Calculated properties

HgAs$_{2}$ (No. 164) | r2SCAN+D4 | volume: 27.4 Å³/atom
Heusler LiNi$_{2}$Sn | r2SCAN | elastic constant C44: 80.06 GPa | Poisson's ratio (Hill average): 0.393